Computed values

PET-OMat-S (machine-learned potential) gives tetragonal Co4Cu3 in I4/mmm a lowest optical phonon at the zone centre (negative if imaginary) of 83.95 cm⁻¹.
DFT-HSE06 predicts that Mg4La4Li3CdIn4 in P-43m (remark: without LO-TO splitting) has a highest zone-center phonon frequency of 267 cm⁻¹.
DFT-HSE06 predicts that monoclinic Ga2Al3PSb4 in C2 has a density of 4.502 g/cm³, a mean distance to the nearest neighbour of 2.588 Å and a mean distance from Sb to its 4 nearest neighbours of 2.642 Å.
r2SCAN+U+rVV10 gives triclinic KCaCo2Cl8 in P-1 a mean electron effective mass of 12.00 electron masses.
MACE-MPA-0 (machine-learned potential) gives tetragonal HfNiGe in P4/nmm a bulk modulus of 148 GPa.
r2SCAN+rVV10 predicts that orthorhombic Ga5P3Te3 in Pmm2 has a colour CIELAB (L*) of 67, a colour CIELAB (a*) of 0.00, a colour CIELAB (b*) of -3 and a colour CIELAB (C*) of 3.
DFT-r2SCAN predicts that triclinic Fe2CoP6 in P-1 has a largest atomic moment of 0.71 μB and a magnetisation of 0.00 T.
DFT-r2SCAN predicts that rhombohedral Zr2(PO4)3 in R-3c has a states at the Fermi level per eV per atom of its element (Zr 4d) of 0.021, a states at the Fermi level per eV per atom of its element (P 3p) of 0.004 and a states at the Fermi level per eV per atom of its element (O 2p) of 0.68.